Calculations on CoPd3Pt3 (R3m) with EAM (force field) yield a unit cell volume (hexagonal axes) of 298.2 Å³ and a number of atoms in the cell of 21.
With hybrid DFT (HSE06), we obtain for GdIn3 (Pm-3m) a cell volume of 100.3 Å³ and a number of atoms in the cell of 4.
With r2SCAN+rVV10, we obtain for BiK2RbSe3 (P213, #198) a cell volume V (Z = 4) of 948.1 Å³.
With DFT-PBEsol, we obtain for AgTi3 (P4/nmm, #129) a unit cell volume of 132.8 Å³ and a number of formula units Z of 2.
Calculations on BiInS4 (P2/c, #13) with DFT-PBEsol yield a unit cell volume (12 atoms) of 290.0 Å³.
Calculations on B2Al2NAsP2 (C2, #5) with HISS yield a volume of the conventional unit cell (Z = 2) of 216.1 Å³.
With SevenNet-l3i5 (machine-learned potential), we obtain for Al4CuAg (P3m1, #156) a unit-cell volume of 94.19 Å³ and a number of formula units Z of 1.
With DFT (r2SCAN), we obtain for Fe10CrV3 (Amm2, #38) (remark: doubtful) a unit cell volume (Z = 2) of 333.0 Å³.
With DFT (r2SCAN), we obtain for Ga2Ir6CoMn2Ge (Immm, #71) a conventional cell volume (Z = 2) of 328.6 Å³.
With DFT-PBEsol, we obtain for InGa5N6 (Pmm2, #25) a unit cell volume (12 atoms) of 143.8 Å³.
With r2SCAN+rVV10, we obtain for In2AsN (I4/mcm, #140) a volume of the unit cell (Z = 4) of 314.7 Å³.
With MACE-MPA-0 (machine-learned potential), we obtain for Al5Ni4Ru (P4/m, #83) a cell volume V (10 atoms) of 123.9 Å³ and a volume per atom of 12.39 Å³.
With DFT (r2SCAN), we obtain for Au3LaC3 (C2/m, #12) a conventional cell volume (112 atoms) of 1973 Å³.
With vdW-DF2, we obtain for W3Nb (P4/mmm, #123) a volume of the conventional unit cell (4 atoms) of 69.78 Å³.
Calculations on Pd2ScSb (Fm-3m, #225) with DFT (r2SCAN) yield a unit cell volume of 283.3 Å³, a number of atoms in the cell of 16 and a volume per atom of 17.71 Å³.
Calculations on SrPbF6 (R-3) with DFT-PBEsol yield a volume of the unit cell (hexagonal axes, Z = 3) of 325.0 Å³.
With DFT-PBE, we obtain for LaSBr (P21/c, #14) a unit cell volume (12 atoms) of 366.0 Å³.
With r2SCAN+rVV10, we obtain for PdBa3P4 (Immm, #71) a volume of the conventional unit cell of 436.3 Å³ and a number of atoms in the cell of 16.
With PET-MAD-S 1.6 (machine-learned potential), we obtain for ZrCaGe2Si2 (Imm2, #44) a volume of the unit cell (Z = 2) of 239.9 Å³ and a volume per atom of 19.99 Å³.
Calculations on HfPS (Immm, #71) with hybrid DFT (HSE06) yield a cell volume (Z = 4) of 210.7 Å³.
With MS1, we obtain for Cd3MgSe4 (R3m, #160) a unit-cell volume (hexagonal axes) of 684.0 Å³ and a number of formula units Z of 3.
Calculations on AuSiAs (F-43m) with DFT (r2SCAN) yield a unit cell volume (12 atoms) of 237.7 Å³ and a volume per atom of 19.81 Å³.
With GFN1-xTB (tight binding), we obtain for CuNb7 (P4/mmm, #123) a volume of the unit cell (8 atoms) of 147.1 Å³ and a volume per atom of 18.39 Å³.
Calculations on AlNi4As2 (P42/mnm, #136) with DFT (r2SCAN) yield a cell volume V (14 atoms) of 185.6 Å³.